Calculated properties

Crystal & Symmetry & Functional & Lowest zone-center optical phonon frequency (negative if imaginary) [cm⁻¹] \\
\hline
tetragonal CoNiSn$_{2}$ & P4/mmm & DFT-r2SCAN & 70.57 \\